Simulation summary

| Compound | Space group | Case | Functional | Remark | Result |
|---|---|---|---|---|---|
| Zn₅Se₄S | R3m | S-on-Zn antisite defect, crystallographic site 3a located at 0, 0, 0.6 | r²SCAN with HSE06 band edges | - | (-/2-) defect level above the top of the valence band 1.71 eV; (-/2-) defect level below the bottom of the conduction band 0.74 eV |
| zinc orthosilicate phase III | - | Li dopant on a Zn site | DD-RSH-CAM | further charges may be stable | (0/-) defect level above the top of the valence band 2.50 eV; (0/-) defect level below the bottom of the conduction band 4.56 eV |
| dimagnesium silicide | Fm3̄m | N dopant on a Si site | DD-RSH-CAM | - | (+/0) defect level above the top of the valence band 0.43 eV; (+/0) defect level below the bottom of the conduction band 0.11 eV |
| Nb₂Pd₃Se₈ | Pbam | Nb vacancy | r²SCAN with HSE06 band edges | - | (+/0) defect level above the top of the valence band 0.52 eV; (+/0) defect level below the bottom of the conduction band 0.49 eV; (0/-) defect level above the top of the valence band 0.71 eV; (0/-) defect level below the bottom of the conduction band 0.29 eV |